First-principles data

r2SCAN+U shifted to the HSE06 gap predicts that W₂NbCrLi₄O₁₂ (P1, #1) has an onset of direct absorption at 1 per μm of 3.63 eV, a calculated onset above band gap of 0.30 eV, an onset of direct absorption at 10 per μm of 4.09 eV, a direct absorption at 589 nm of 0.00 per μm and an efficiency of an ideal solar cell 0.5 μm thick by direct absorption of 0.9 %.

r2SCAN predicts that IrAg₆F₁₂ (R-3, #148) has a magnetisation of 0.12 T and a spin polarisation at Fermi level of -100 %.

r2SCAN+rVV10 predicts that ZnAg₂GeTe₄ (I-4, #82) (at T = 300 K) has a lattice thermal conductivity within one 100 nm grain (a) of 0.85 W/(m K), a lattice thermal conductivity within one 100 nm grain (b) of 0.85 W/(m K) and a lattice thermal conductivity within one 100 nm grain (c) of 0.73 W/(m K).

r2SCAN+rVV10 predicts that C20H16N4O16Pr2 (P-1) has a formation energy of -0.88 eV/atom.

r2SCAN with HSE06's shift gives melt-quenched amorphous Al₀.₆Si₀.₂₂Hf₀.₁₈O₀.₇₅N₀.₆₄ (remark: a learned potential made the glass) a calculated Tauc gap of 3.929 eV and a refractive index at 633 nm of 1.982.

r2SCAN predicts that BiAu₂Ca₃ (P-3m1, #164) has a states at the Fermi level of 0.27 per eV per atom.

r2SCAN gives YSc3Al4 (Pmma) a unscreened plasma energy of free electrons of 2.90 eV, a least unscreened plasma energy over polarisations of 2.72 eV, a lowest plasmon of 14.27 eV, a sunlight absorbed by an opaque piece of 44 %, a daylight through a 10 nm film of 22 % and a width of hyperbolic range of 0.00 eV.

r2SCAN gives Pt₄RuIrSc₆ (C2/m, #12) (remark: doubtful: the cells may differ in a second way, such as a distortion that only some of them made, so their differences needn't come from the stated change) a density of states within about 0.4 eV of the Fermi level of 0.523 states/eV per atom and an energy of mixing from Sc3RuPt2 and Sc3IrPt2 in the P-3m1 structure of 0.979 meV/atom.

HSE06 gives Ag₅SbS₄Br₂ (Amm2, #38) a calculated least direct gap of 1.68 eV, a calculated band gap with spin-orbit coupling of 1.64 eV and a calculated least direct gap with spin-orbit coupling of 1.66 eV.

HSE06 gives NbMgTeO₆ (P-31c, #163) a calculated band gap of 0.55 eV.

r2SCAN predicts that YbNa₄Ge₂Se₆ (C2, #5) has a mean Bader charge (Na) of 0.86 e, a mean Bader charge (Yb) of 1.55 e, a mean Bader charge (Ge) of 0.78 e and a mean Bader charge (Se) of -1.09 e.

r2SCAN+rVV10 gives Ca2PoI2 (P-3m1) an exfoliation energy of 10.6 meV/Å², an exfoliation energy of 38 meV/atom and a layer ionisation energy of 5.89 eV.